DFT results

When galena (PbS) in Fm-3m is calculated with r²SCAN, the cell volume is 213.8 Å³ and the number of atoms in the cell is 8.
When Ta2NiS4 in No. 164 is calculated with rVV10, the cell volume (Z = 1) is 119.9 Å³.